DFT results

Crystal, Symmetry, Theory, Remark, Result
SiNF, Pmn21, r2SCAN+rVV10, -, magnetic moment per formula unit 0.00 μB
NaAlV3O8, Cm, r²SCAN, -, net moment per formula unit 3.0 μB
Li7O2Br3, Cmmm, GGA-PBE, -, M_tot per f.u. 0.00 Bohr magnetons
Tm4GeSe3, I4/mmm, r2SCAN+rVV10, 4f moments left out, total magnetic moment 0.00 μB per formula unit
La2FeSn4, Amm2, r²SCAN, -, total magnetic moment per formula unit 0.00 μB
Ca2AlF7, Pnma, r²SCAN, -, magnetic moment 0.00 μB/formula unit
GdCuO2, P63/mmc, TASK, other calculations of this phase find no net moment, net moment 7.0 μB/formula unit
TaO (tantalum monoxide), Pm-3m, GGA-PBEsol, -, total magnetic moment 0.00 μB per formula unit
U2CoPtSn, Pmc21, PBEsol+SOC, doubtful; another spin order may be lower, total spin moment 1.83 μB/formula unit
Sr3CaO4, I4/mmm, r²SCAN, -, total spin moment per formula unit 0.00 μB
HfNbMn3Ge4, Fmm2, GGA-PBEsol, another spin order may be lower, magnetic moment per formula unit 5.00 μB
RbAgBrCl2, I4/m, HSEsol, -, magnetic moment per formula unit 0.33 μB
Cu2SiTe3, Cc, HSE06, -, total spin moment per formula unit 0.00 μB
Li2HfCl6 (lithium hafnium chloride), P-31m, r2SCAN+rVV10, -, magnetic moment 0.00 μB/formula unit
Tl2UI2Br4, C2/m, r2SCAN+U, -, magnetic moment 2.00 μB per formula unit
BaMn4O9, Pmmn, r²SCAN, another spin order may be lower, magnetic moment per formula unit 12.00 μB
CsAl3Sb2Te2, P42/mmc, HSE06+D3, -, magnetic moment per formula unit 0.00 μB
TiMnFe4, P3m1, r²SCAN, -, magnetic moment per formula unit 11.87 μB
HfZr3N4, P-6m2, r²SCAN, -, net moment per formula unit 0.00 μB
TbGa3, P63/mmc, r²SCAN, 4f moments left out, total magnetic moment 0.00 μB per formula unit
Li2MgCl4, Imma, r2SCAN+rVV10, -, total magnetic moment 0.00 μB per formula unit
Co2Rh3Al4, Pmmm, GGA-PBEsol, another spin order may be lower, magnetic moment 3.70 μB/formula unit
MgAlCrO4, Imma, r2SCAN+U, -, magnetic moment per formula unit 0.00 μB
Np2NiB2N2, P-4m2, r²SCAN, -, total magnetic moment 0.00 μB per formula unit